crystal  symmetry  method  remark  result
wurtzite-stannite CdCu2GeS4  Pmn21, No. 31  HSE06+D3  -  volume of the conventional unit cell 308.5 Å³; number of formula units Z 2
VCr3Si4  R3  PET-OMat-S (machine-learned potential)  -  volume of the conventional unit cell (hexagonal axes) 297.7 Å³; number of formula units Z 3; volume per atom 12.40 Å³
GaAlP2  P3m1  DFT-LDA  -  cell volume V 79.62 Å³; number of atoms in the cell 4
In2S2Se  Immm, No. 71  rev-vdW-DF2  -  cell volume V 252.2 Å³; number of atoms in the cell 10
Zn3In2S6  P3m1  HSEsol  -  cell volume V (Z = 1) 231.3 Å³
Cs2KRbTe2  P-4m2, No. 115  DFT (PBEsol)  -  unit cell volume 313.8 Å³; number of atoms in the cell 6; volume per atom 52.30 Å³
BaLu2O3  P-3m1, No. 164  HSEsol+SOC  -  unit-cell volume 89.74 Å³; number of atoms in the cell 6; volume per atom 14.96 Å³
CoMoSi4  Cmmm  r2SCAN meta-GGA  doubtful  unit cell volume 154.0 Å³; number of formula units Z 2
Ag2BInSe4  I-4, No. 82  DFT (PBEsol)  -  unit cell volume 364.8 Å³; number of formula units Z 2
CuInV  P4/nmm, No. 129  r2SCAN meta-GGA  -  volume of the conventional unit cell 92.02 Å³; number of formula units Z 2; volume per atom 15.34 Å³
TiTe2  Pbcn  DFT (PBEsol)  -  volume of the unit cell 311.5 Å³; number of formula units Z 4
B4HfZr  P6/mmm, No. 191  HISS  -  unit cell volume (6 atoms) 59.58 Å³
FTl  P63/mmc, No. 194  rev-vdW-DF2  -  cell volume 104.3 Å³; number of formula units Z 2; volume per atom 26.08 Å³
N2Sn2Sr  R-3m, No. 166  rev-vdW-DF2  -  conventional cell volume (hexagonal axes) 289.8 Å³; number of formula units Z 3
AgPt7  Fm-3m, No. 225  AM05  -  conventional cell volume 480.3 Å³; number of formula units Z 4
GeO8SiTaY  I-4m2, No. 119  r2SCAN meta-GGA  -  unit cell volume (Z = 2) 275.7 Å³